{"formula": "BaMn2As2", "sg": "I4/mmm", "xc": "r2SCAN meta-GGA", "cell volume V (10 atoms) [Å³]": 233.7}